r2SCAN+D3(BJ)-ATM predicts that Rb$_{2}$TlInO$_{4}$ (P2/m) has a lowest Γ-point phonon frequency excluding acoustic modes (imaginary reported as negative) of 75.25 cm⁻¹, a mean high-frequency relative permittivity of 4.196 and an orientationally averaged refractive index in the long-wavelength limit of 2.049. r²SCAN gives IrPt$_{3}$Sb$_{4}$ (P$\bar{3}$m1) a calculated E$_{g}$ of 0.00 eV. r²SCAN predicts that NaBaZrF$_{7}$ (Pnma) has a root-mean-square displacement of zirconium atoms along a at 298 K of 0.089 angstrom, a root mean square displacement (RMSD) of Zr along the crystallographic b axis at 298 K of 0.078 angstrom, an rms thermal displacement of Zr atoms parallel to c at 298 K of 0.088 angstrom, a root-mean-square displacement of fluorine atoms along a at 298 K of 0.113 angstrom, a root mean square displacement (RMSD) of F along the crystallographic b axis at 298 K of 0.115 angstrom and an rms thermal displacement of F atoms parallel to c at 298 K of 0.123 angstrom. r²SCAN gives RhPdZnAl (P4mm) a 4d-projected electron count per Rh site in the occupied bands of 8.6, an occupied Rh 4d band center relative to the Fermi level of -3.04 eV, a 4d-projected electron count per Pd site in the occupied bands of 9.4, an occupied Pd 4d band center relative to the Fermi level of -3.94 eV, a 3d-projected electron count per Zn site in the occupied bands of 10 and an occupied Zn 3d band center relative to the Fermi level of -7.60 eV.